ordered AcLa2O4I0.5Br0.5 (I4/mmm, tetragonal) / SevenNet-l3i5 (machine-learned potential) / G_VRH: 19.69 GPa / Young's modulus (Voigt–Reuss–Hill average): 53.25 GPa / highest Gamma-point phonon wavenumber of the calculated cell: 590.9 1/cm / mixing enthalpy with respect to P4/mmm AcLa2O4I and P4/mmm AcLa2O4Br: -0.043 meV/atom / polycrystalline Poisson's ratio ν (Hill average): 0.352